Calculated properties

Q: What does r2SCAN give for CaFe₂Si₂ in I4/mmm, No. 139?
A: The magnetization M is 0.8 Bohr magnetons per atom.

Task: estimate the r2SCAN with HSE06 band edges result for interstitial H in monoclinic Ga2S3 in Cc (in the growth that favours it most).
Answer: formation energy with the Fermi level at midgap 1.09 eV

Q: What does r2SCAN give for C₁₂H₁₂N₂S₂ in P2₁/c, No. 14?
A: The r2SCAN-calculated gap in the absence of spin-orbit effects is 2.92 eV.

Q: What does r2SCAN give for Cr₄ScW in F-43m, No. 216?
A: The plasma frequency ω_p is 4.52 eV, the RMS Fermi velocity is 4.43 ×10⁵ m/s and the figure of merit ρ_0λ is 11.0 ×10⁻¹⁶ Ω m².

Q: What does HSE06 give for SbO(SO4)F in P21/c?
A: The calculated energy band gap is 4.5 eV.

Task: estimate the HSE06 result for S₂Yb in P-1, No. 2.
Answer: largest magnitude of the magnetisation integrated over one Yb-centred atomic sphere 0.53 μ_B

Task: estimate the r2SCAN result for Ag₄K₂S₃ in C2/m, No. 12.
Answer: mean onsite force constant of the potassium atoms 31 N/m, mean onsite force constant of the silver atoms 52 N/m and mean onsite force constant of the sulfur atoms 78 N/m

Q: What does r2SCAN give for zinc blende CrN?
A: The wavelength of the dip in reflectivity is 570 nm and the dip reflectance is 49 %.

Q: What does r2SCAN give for the 193Ir Mössbauer spectrum of Sc2NiIr3Si4 in P-4m2?
A: The average isomer shift relative to Ir metal is 1.13 mm/s.

Q: What does r2SCAN give for the LaNbNi₂Si₂(0001) surface in P-6m2, No. 187 (nonmagnetic calculation)?
A: The γ_surf is 1.5 J/m2.

Q: What does HSE06 give for Ge_Y-Ge_Y in C-type O₃Y₂ (remark: some electrons of Ge_Y–Ge_Y(-4) may be the host's own; the host may rearrange around Ge_Y–Ge_Y(-4))?
A: The transition level ε(2-/4-) measured from the VBM is 5.21 eV and the transition level ε(2-/4-) measured down from the CBM is 0.45 eV.

Task: estimate the Boltzmann equation in r2SCAN+rVV10, with Al's mass set to 114.8 result for Al₂PbTe in I-42d, No. 122 (temperature: 300, mass of: Al, mass: 114.8).
Answer: orientation-averaged phonon thermal conductivity at 300 K from the Boltzmann transport equation using r²SCAN and a modified mass for one element 5.71 W/m·K, maximum directional κ_L at 300 K from the r2SCAN phonon Boltzmann transport equation with one element's mass modified 5.91 W/m·K, r2SCAN BTE phonon thermal conductivity κ_ph in the direction of poorest heat conduction at 300 K, with one element assigned a different mass 5.30 W/m·K, lattice thermal conductivity anisotropy κ_max/κ_min at 300 K with one element's mass changed (BTE, r2SCAN) 1.11, direction-averaged κ_L at 300 K without isotope scattering (r2SCAN phonon BTE, modified atomic mass for one element) 5.72 W/m·K and average frequency-normalised phonon broadening at 300 K from Boltzmann transport in r2SCAN with a modified mass for one element 1.04 %

Task: estimate the r2SCAN result for Si₆₄Zn in P-43m, No. 215.
Answer: principal EFG component V_zz at the Zn site 0.00 ×10²¹ V/m²

Task: estimate the r2SCAN+rVV10 result for melt-quenched amorphous In₂O₃-SiO₂-ZnO (molar ratio 33.3:40:26.7) (remark: a learned potential made the glass; this method failed its lab check; its conductivities tend to be low).
Answer: Allen–Feldman thermal conductivity κ_AF at 300 K 0.643 W/m·K and thermal diffusivity a (T = 300 K) 0.276 mm²/s

Q: What does PBEsol give for Cd2Be2S3Se in R3m (-0.5% uniaxial strain along [1-100])?
A: The lowest optical phonon frequency at Γ (imaginary shown as negative) is 32.86 cm-1, the relative permittivity ε_r (electronic contribution, averaged over directions) is 6.151 and the zero-frequency electronic refractive index (directional average) is 2.480.

Q: What does MACE-MPA-0 (machine-learned potential) give for BaCoO₆SrU in F-43m, No. 216?
A: The bulk modulus B_0 is 104 GPa.